Q: What does LDA give for GeSc2Te4 (space group I-4m2)?
A: The unit cell volume is 383.9 Å³, the number of atoms in the cell is 14 and the volume per atom is 27.42 Å³.

Q: What does r²SCAN give for Ba$_8$Ga$_2$Ge (space group #12)?
A: The volume of the unit cell (Z = 2) is 949.7 Å³.

Q: What does PET-MAD-S 1.6 (machine-learned potential) give for AuAg3 (space group P63/mmc)?
A: The volume of the unit cell is 140.6 Å³ and the number of formula units Z is 2.

Q: What does PBE give for PrCo4B4 (space group P42/n)?
A: The conventional cell volume is 190.6 Å³, the number of atoms in the cell is 18 and the volume per atom is 10.59 Å³.

Task: estimate the r2SCAN+U result for NiMoO$_3$ (space group #1).
Answer: volume of the conventional unit cell (10 atoms) 108.3 Å³

Task: estimate the PBE result for Ti4IrPd3 (space group P4/mmm).
Answer: conventional cell volume 126.2 Å³, number of atoms in the cell 8 and volume per atom 15.78 Å³

Task: estimate the r²SCAN result for Zr4GaB (space group P4/mcc).
Answer: volume of the conventional unit cell (12 atoms) 221.4 Å³

Task: estimate the r²SCAN result for BeHg$_6$ (space group #148).
Answer: conventional cell volume (hexagonal axes) 495.4 Å³ and number of formula units Z 3

Q: What does HISS give for Sr$_4$IrAg$_3$ (space group #166)?
A: The volume of the unit cell (hexagonal axes) is 686.7 Å³, the number of formula units Z is 3 and the volume per atom is 28.61 Å³.

Q: What does r²SCAN give for AgTiF$_5$ (space group #74)?
A: The unit cell volume (28 atoms) is 482.2 Å³.

Task: estimate the r2SCAN+rVV10 result for CsPaO$_3$ (space group #148).
Answer: conventional cell volume (hexagonal axes, Z = 6) 641.1 Å³ and volume per atom 21.37 Å³

Q: What does MACE-MPA-0 (machine-learned potential) give for ordered Hg$_{0.5}$Cd$_{0.5}$Se (space group #156)?
A: The volume of the conventional unit cell (4 atoms) is 122.8 Å³.

Q: What does LDA give for cubic AlN (space group #216)?
A: The unit-cell volume is 82.23 Å³ and the number of formula units Z is 4.

Q: What does PET-OMat-S (machine-learned potential) give for IrAg$_5$ (space group #65)?
A: The unit cell volume is 205.2 Å³ and the number of atoms in the cell is 12.

Task: estimate the RPBE result for Si-XII.
Answer: unit cell volume (hexagonal axes, 24 atoms) 446.4 Å³

Task: estimate the PET-OMAD-S+D3(BJ) (machine-learned potential) result for SrO$_4$I$_2$ (space group #68).
Answer: unit cell volume 492.8 Å³ and number of formula units Z 4